[PET-OMAD-S (machine-learned potential)] HfGeSe (space group P4/nmm): cell volume (6 atoms) = 109.9 Å³
[EAM (force field)] TaW2Ti (space group Pmmm): volume of the conventional unit cell (Z = 1) = 66.90 Å³
[LDA] Al3Mo2Cu (space group P4/mmm): unit cell volume (Z = 1) = 86.10 Å³
[PBEsol] Cu2Sn3Pb (space group Pn-3m): unit-cell volume (Z = 2) = 269.3 Å³, volume per atom = 22.44 Å³
[PBEsol] TaV3Te2 (space group C2/m): unit cell volume = 426.5 Å³, number of atoms in the cell = 24
[r²SCAN] CaNi2Al2 (space group I4/mmm): unit-cell volume = 171.4 Å³, number of atoms in the cell = 10
[r²SCAN] PrAsSe (space group P4/nmm): volume of the conventional unit cell (6 atoms) = 148.1 Å³
[r²SCAN+rVV10] RbAsS6 (space group P21/m): cell volume (Z = 2) = 430.4 Å³, volume per atom = 26.90 Å³
[PET-OMat-S (machine-learned potential)] ferroelectric LiTaO3: volume of the conventional unit cell (hexagonal axes, 30 atoms) = 324.6 Å³, volume per atom = 10.82 Å³
[optPBE-vdW] ZrAuAgZn (space group Imm2): cell volume (8 atoms) = 146.0 Å³, volume per atom = 18.25 Å³
[N12] Zn3CoTe4O12 (space group P-1): cell volume = 236.7 Å³, number of atoms in the cell = 20
[r²SCAN] GaAlP2 (space group I-42d): unit cell volume = 325.9 Å³, number of formula units Z = 4